Computed values

Y8InS4 (space group I4/m) by r2SCAN+rVV10 => reflectance (450 nm) 39 %, reflectance (550 nm) 42 %, reflectance (633 nm) 44 %, reflectance (650 nm) 45 %
tetragonal rutile vanadium(IV) oxide by rMGGAC => net moment 0.3 μB per atom
MnGa<sub>4</sub> (space group Im-3m) by SCAN => volume 17 Å³ per atom
Hf<sub>2</sub>Ti<sub>3</sub>Ge<sub>4</sub> (space group P2<sub>1</sub>/c) by r2SCAN+SOC (remark: doubtful: it includes the strain energy of another functional's geometry) => energy of formation -0.8 eV per atom
NaAsSe<sub>3</sub> (space group C2/m) by GGA-PBEsol (remark: without LO-TO splitting) => top optical phonon 273 cm⁻¹
NbAs2 (space group C2/m), electrons by r2SCAN + SOC (remark: The undoped crystal's own electrons and holes change the coefficient by 10 μV/K or more up to 10²⁰ per cm³ at 300 K, up to 10²⁰ at 600 K and up to 10²⁰ at 900 K, and the second set's often at heavier doping and lower temperature too. Those values, of which some even have their sign reversed, hang on the overlap, and on giving electrons and holes the same relaxation time. r2SCAN can close a real gap. HSE06 gives these bands no gap) => Seebeck coefficient at 300 K (doping 1e+18 per cm³) 2 μV/K, Seebeck coefficient at 300 K (doping 1e+19 per cm³) 0 μV/K, Seebeck coefficient at 300 K (doping 1e+20 per cm³) -20 μV/K, Seebeck coefficient at 300 K (doping 1e+21 per cm³) -28 μV/K
LaCuAu<sub>3</sub> (space group Cmcm) by r²SCAN => reflectance (450 nm) 44 %, reflectance (550 nm) 54 %, reflectance (633 nm) 55 %, reflectance (650 nm) 56 %
tetragonal Zr<sub>3</sub>Te (110) on a tetragonal SnO (001) substrate by r2SCAN+rVV10 with HSE06 band edges (remark: this method failed a lab check: a barrier's change between two metals on one substrate) => electron barrier 0.11 eV, hole barrier 0.13 eV
Co<sub>2</sub>Fe<sub>5</sub>S<sub>8</sub> (space group P-42m) by r²SCAN => density 3.77 g/cm³, energy above competing phases 53 meV/atom, cohesive energy 4.26 eV/atom, states at Fermi level 0.36 per eV per atom
CuCd<sub>2</sub>GaTe<sub>4</sub> (space group I-42m) by r2SCAN and r2SCAN+rVV10 (remark: signs depend on the cell's orientation) => electrons' part of the Pockels coefficient (r41) -5.36 pm/V, electrons' part of the Pockels coefficient (r63) -5.25 pm/V
Ca<sub>5</sub>Ga<sub>6</sub>O<sub>14</sub> (space group Cmc2<sub>1</sub>), (110) face by r²SCAN => surface energy 1.1 J/m²
DyMoO<sub>4</sub>Br (space group P-1) by r²SCAN => bulk modulus 39 GPa
YBiS<sub>3</sub> (space group P2<sub>1</sub>/m) by r2SCAN+rVV10 => elastic constant (C46) 0.4 GPa
cubic TaN (100) with a rhombohedral HgIn (11-20) overlayer by r2SCAN+rVV10 => work of separation 1.47 J/m², shortest distance across 2.87 Å, contact potential 1.05 eV
Tb<sub>4</sub>Zn<sub>3</sub>Al (space group Pmmm) by r²SCAN => bulk modulus 65 GPa
barium manganese trioxide (space group P6<sub>3</sub>cm), at 600 K by r2SCAN+U => median speed (heat carriers along the worst direction) 1.8 km/s, median lifetime (heat carriers along the worst direction) 2.2 ps
Cs<sub>4</sub>LaCe<sub>3</sub>Se<sub>8</sub> (space group R-3m) by r2SCAN+rVV10 => mean Bader charge (Cs) 0.77 e, mean Bader charge (La) 1.86 e, mean Bader charge (Ce) 1.82 e, mean Bader charge (Se) -1.30 e
C<sub>2</sub>H<sub>6</sub>Cl<sub>2</sub>SO (space group P2<sub>1</sub>), at 4 GPa by PET-MAD-S 1.6+D3(BJ) (machine-learned potential) => lowest optical phonon at the zone centre (negative if imaginary) 50.97 cm⁻¹
Ta6Nb5W (space group Immm) by r²SCAN => volume 18 Å³ per atom
LaAu<sub>6</sub>In<sub>2</sub> (space group Immm) by r²SCAN => interband ε2 (0.5 eV) 93, interband ε2 (0.75 eV) 70, interband ε2 (1 eV) 44, interband ε2 (1.25 eV) 31, interband ε2 (1.5 eV) 23, interband ε2 (2 eV) 18
MnCo (space group R-3m) by r²SCAN => field gradient Vzz (Mn) 0.88 ×10²¹ V/m², field gradient's asymmetry (Mn) 0.00, quadrupole coupling size (Mn) 7.04 MHz, highest NQR line (Mn) 2.11 MHz, field gradient Vzz (Co) -2.32 ×10²¹ V/m², field gradient's asymmetry (Co) 0.00
CsLiPbCl<sub>4</sub> (space group P2<sub>1</sub>/m) by r2SCAN + SOC => valence spin splitting 0.00 meV, valence spin splitting coefficient α 0.00 eV Å, conduction spin splitting 0.00 meV, conduction spin splitting coefficient α 0.00 eV Å
hexagonal BeO (0001)A with a cubic K<sub>2</sub>Se (111) overlayer by r2SCAN+rVV10 => work of separation 0.85 J/m², shortest distance across 2.65 Å, interface dipole -1.14 eV
NBrCl (space group P-1), +2.4% biaxial strain in the (100) plane by G0W0+BSE => binding energy of the lowest direct exciton 1.878 eV, energy of the lowest bright exciton 4.205 eV, refractive index at 589 nm with excitons 1.914
Na<sub>6</sub>AuF<sub>12</sub> (space group P-1) by r²SCAN => other spins edge below the valence band top 0.04 eV, other spins edge above the conduction band bottom 0.02 eV
Ca<sub>4</sub>Al<sub>6</sub>PoO<sub>12</sub> (space group I-43m) by r2SCAN shifted to the HSE06 gap + SOC => onset of direct absorption at 10 per μm 4.24 eV, direct absorption at 589 nm 0.00 per μm, efficiency of an ideal solar cell 0.5 μm thick by direct absorption 2.7 %
K<sub>2</sub>AgEuCl<sub>6</sub> (space group R-3m) by HSE => calculated band gap 1.1 eV
alpha-hafnium tungstate by r²SCAN => volume 18 Å³ per atom
CuSe6Br2 (space group P-1) by HSE => calculated band gap 1.2 eV
HfPtTe<sub>4</sub> (space group C2/m) by GAM (remark: doubtful: it includes the strain energy of another functional's geometry) => energy of formation -0.2 eV per atom
CaNiIn4 (space group Pmma) by r²SCAN => unscreened plasma energy of free electrons 4.07 eV, least unscreened plasma energy over polarisations 3.33 eV, lowest plasmon 11.99 eV, plasmonic quality −ε1/ε2 at 633 nm 0.51, sunlight absorbed by an opaque piece 34 %, daylight through a 10 nm film 17 %
YAu<sub>5</sub> (space group F-43m) by r²SCAN => plasma frequency 3.68 eV, rms Fermi velocity 4.71 ×10⁵ m/s, resistivity times mean free path 19.3 ×10⁻¹⁶ Ω m²